Task: estimate the r2SCAN result for NbScB$_{3}$ (space group Cmcm, no. 63).
Answer: states at the Fermi level per eV per atom of its element (Sc 3d) 0.54, states at the Fermi level per eV per atom of its element (Nb 4d) 0.56 and states at the Fermi level per eV per atom of its element (B 2p) 0.094

Task: estimate the r2SCAN result for InTi$_{4}$GeC$_{2}$ (space group P$\bar{6}$m2, no. 187).
Answer: states at the Fermi level per eV per atom of its element (Ti 3d) 0.61, states at the Fermi level per eV per atom of its element (In 5s) 0.022, states at the Fermi level per eV per atom of its element (In 5p) 0.14, states at the Fermi level per eV per atom of its element (Ge 4s) 0.021, states at the Fermi level per eV per atom of its element (Ge 4p) 0.22 and states at the Fermi level per eV per atom of its element (C 2p) 0.035

Task: estimate the r2SCAN result for TlRu$_{2}$Y$_{3}$ (space group P4/mmm, no. 123).
Answer: states at the Fermi level per eV per atom of its element (Y 4d) 0.39, states at the Fermi level per eV per atom of its element (Ru 4d) 0.46, states at the Fermi level per eV per atom of its element (Tl 6s) 0.033 and states at the Fermi level per eV per atom of its element (Tl 6p) 0.46

Q: What does r2SCAN give for UCe$_{2}$Ca$_{3}$N$_{6}$ (space group C2/m, no. 12)?
A: The states at the Fermi level per eV per atom of its element (Ca 3d) is 0.058, the states at the Fermi level per eV per atom of its element (Ce 5d) is 0.059, the states at the Fermi level per eV per atom of its element (Ce 4f) is 3.23, the states at the Fermi level per eV per atom of its element (U 6d) is 0.026, the states at the Fermi level per eV per atom of its element (U 5f) is 0.087 and the states at the Fermi level per eV per atom of its element (N 2p) is 0.013.

Task: estimate the r2SCAN result for Sc3Rh2IrSn3 (space group P-62m).
Answer: states at the Fermi level per eV per atom of its element (Sc 3d) 0.60, states at the Fermi level per eV per atom of its element (Rh 4d) 0.52, states at the Fermi level per eV per atom of its element (Ir 5d) 0.54, states at the Fermi level per eV per atom of its element (Sn 5s) 0.017 and states at the Fermi level per eV per atom of its element (Sn 5p) 0.53

Task: estimate the r²SCAN+rVV10 result for CoAc$_{4}$Br$_{5}$ (space group Immm, no. 71).
Answer: states at the Fermi level per eV per atom of its element (Co 3d) 0.24, states at the Fermi level per eV per atom of its element (Ac 6d) 0.44, states at the Fermi level per eV per atom of its element (Ac 5f) 0.037 and states at the Fermi level per eV per atom of its element (Br 4p) 0.035

Task: estimate the r²SCAN+rVV10 result for La3CSb (space group Cmcm).
Answer: states at the Fermi level per eV per atom of its element (La 5d) 0.86, states at the Fermi level per eV per atom of its element (La 4f) 0.057, states at the Fermi level per eV per atom of its element (C 2p) 0.15, states at the Fermi level per eV per atom of its element (Sb 5s) 0.006 and states at the Fermi level per eV per atom of its element (Sb 5p) 0.071

Task: estimate the r2SCAN result for GaHf$_{6}$As$_{2}$ (space group P$\bar{6}$2m, no. 189).
Answer: states at the Fermi level per eV per atom of its element (Hf 5d) 0.32, states at the Fermi level per eV per atom of its element (Ga 4s) 0.006, states at the Fermi level per eV per atom of its element (Ga 4p) 0.036, states at the Fermi level per eV per atom of its element (As 4s) 0.002 and states at the Fermi level per eV per atom of its element (As 4p) 0.030

Q: What does r2SCAN give for AuCa$_{4}$ (space group Fdd2, no. 43)?
A: The states at the Fermi level per eV per atom of its element (Ca 3d) is 0.52 and the states at the Fermi level per eV per atom of its element (Au 5d) is 0.022.

Task: estimate the r2SCAN result for CuPt$_{2}$Mn (space group P4/mmm, no. 123).
Answer: states at the Fermi level per eV per atom of its element (Mn 3d) 0.23, states at the Fermi level per eV per atom of its element (Pt 5d) 0.32 and states at the Fermi level per eV per atom of its element (Cu 3d) 0.12

Q: What does r2SCAN give for Y2CuGa5 (space group I4mm)?
A: The states at the Fermi level per eV per atom of its element (Y 4d) is 0.35, the states at the Fermi level per eV per atom of its element (Cu 3d) is 0.054, the states at the Fermi level per eV per atom of its element (Ga 4s) is 0.026 and the states at the Fermi level per eV per atom of its element (Ga 4p) is 0.17.

Task: estimate the r2SCAN result for Ti$_{8}$CN$_{3}$ (space group C2/m, no. 12).
Answer: states at the Fermi level per eV per atom of its element (Ti 3d) 0.81, states at the Fermi level per eV per atom of its element (C 2p) 0.095 and states at the Fermi level per eV per atom of its element (N 2p) 0.057

Task: estimate the r2SCAN result for C40 VSi$_{2}$ (space group P6$_{4}$22, no. 181).
Answer: states at the Fermi level per eV per atom of its element (V 3d) 1.29 and states at the Fermi level per eV per atom of its element (Si 3p) 0.091

Q: What does r2SCAN give for W2Rh3B5 (space group Imm2)?
A: The states at the Fermi level per eV per atom of its element (W 5d) is 0.53, the states at the Fermi level per eV per atom of its element (Rh 4d) is 0.59 and the states at the Fermi level per eV per atom of its element (B 2p) is 0.10.

Q: What does r2SCAN give for IrRh$_{9}$Mo$_{2}$ (space group P$\bar{1}$, no. 2)?
A: The states at the Fermi level per eV per atom of its element (Mo 4d) is 0.75, the states at the Fermi level per eV per atom of its element (Rh 4d) is 0.92 and the states at the Fermi level per eV per atom of its element (Ir 5d) is 0.88.

Task: estimate the r2SCAN result for Ni$_{4}$TiGe (space group C2/m, no. 12).
Answer: states at the Fermi level per eV per atom of its element (Ti 3d) 0.70, states at the Fermi level per eV per atom of its element (Ni 3d) 0.48, states at the Fermi level per eV per atom of its element (Ge 4s) 0.030 and states at the Fermi level per eV per atom of its element (Ge 4p) 0.29